{"compound": "Pa-3 CuS2(110) on P63mc GaN(11-20)", "method": "r2SCAN+rVV10 with HSE06 band edges", "remark": "this method failed a lab check: a barrier's change between two metals on one substrate", "electron injection barrier [eV]": 1.58, "hole injection barrier [eV]": 1.62}
{"compound": "PdAs2(110) (Pa-3)/LaLuO3(001) (Pnma) interface", "method": "r2SCAN+rVV10 with HSE06 band edges", "remark": "this method failed a lab check: a barrier's change between two metals on one substrate", "electron injection barrier [eV]": 4.35, "hole injection barrier [eV]": 2.21}
{"compound": "Ru(0001)/LiCl(001) interface", "method": "r2SCAN+rVV10 with HSE06 band edges", "electron injection barrier [eV]": 3.62}
{"compound": "Nb3Te(110) (Pm-3n)/Gd3GaO6(110) (Cmc21) interface", "method": "r2SCAN+rVV10 with HSE06 band edges", "remark": "this method failed a lab check: a barrier's change between two metals on one substrate; 4f levels left out", "electron injection barrier [eV]": 1.29, "hole injection barrier [eV]": 4.03}